formula, space group, functional, result
tetragonal La2GeWO8, "I-4, no. 82", r²SCAN shifted to the HSE06 gap, refractive index at 589 nm (E ⊥ c) 2.06; index of refraction along c at a wavelength of 589 nm 2.01
tetragonal Mn2Rb3Cl2F5, "I4/mmm, no. 139", r²SCAN+U shifted to the HSE06 gap, refractive index at 589 nm (E ⊥ c) 1.57; index of refraction along c at a wavelength of 589 nm 1.60
orthorhombic VP4O12, "Pbcn, no. 60", r²SCAN+U shifted to the HSE06 gap, refractive index na at 589 nm 1.69; b-axis refractive index at 589 nm 1.66; index of refraction along c at a wavelength of 589 nm 1.77
rhombohedral Th2H2SeS2, "R-3m, no. 166", r²SCAN+rVV10 shifted to the HSE06 gap, refractive index at 589 nm (E ⊥ c) 2.80; index of refraction along c at a wavelength of 589 nm 2.69